formula  symmetry  method  remark  result
La2TiIr4Ge3  P-4m2  r2SCAN  -  theoretical VBM–CBM gap 0.00 eV
Mg4Ta2WO12  R-3  r2SCAN  without LO-TO splitting  highest optical phonon frequency at Γ 876 1/cm